PBE+D3 run on alpha-Dy finished: volume of the unit cell (2 atoms) = 60.60 Å³
HSE06 run on CuBeP [P63mc] finished: volume of the unit cell = 79.98 Å³, number of formula units Z = 2
r2SCAN run on PtSe [P42/mmc] finished: volume of the unit cell = 86.63 Å³, number of formula units Z = 2
r2SCAN+rVV10 run on SrLaTe₂ [P3̄m1] finished: volume of the unit cell = 422.4 Å³, number of formula units Z = 3
PBEsol run on HfZr₃Se₈ [Amm2] finished: volume of the unit cell (24 atoms) = 556.4 Å³
r2SCAN run on Y₂AgSe [P6₃/mmc] finished: volume of the unit cell = 203.3 Å³, number of formula units Z = 2
r2SCAN run on SrW₂S₆ [C2/m] finished: volume of the unit cell (18 atoms) = 429.5 Å³
PBEsol run on TiGe [P3̄m1] finished: volume of the unit cell = 158.7 Å³, number of atoms in the cell = 8, volume per atom = 19.83 Å³
r2SCAN run on CoPd₂Ge₅Sb₃ [P1] finished: volume of the unit cell (11 atoms) = 220.5 Å³
r2SCAN+rVV10 run on Lu₂SiAt₂ [R3̄m] finished: volume of the unit cell (hexagonal axes) = 478.1 Å³, number of formula units Z = 3
MACE-MPA-0 (machine-learned potential) run on Mg₂HgZn₂Te₅ [R3m] finished: volume of the unit cell (hexagonal axes) = 994.6 Å³, number of formula units Z = 3
LDA run on InGaSeTe [P6̄m2] finished: volume of the unit cell (8 atoms) = 230.9 Å³
r2SCAN+rVV10 run on CuSc2O [R3m] finished: volume of the unit cell (hexagonal axes, 12 atoms) = 173.0 Å³
r2SCAN run on In2GaAlSe3S3 [P1] finished: volume of the unit cell (10 atoms) = 216.9 Å³
HSE06 run on LuIn₂S₄ [Imma] finished: volume of the unit cell (Z = 4) = 691.4 Å³
PET-MAD-S 1.6+D3(BJ) (machine-learned potential) run on InAlAsBi [Pmm2] finished: volume of the unit cell = 118.2 Å³, number of atoms in the cell = 4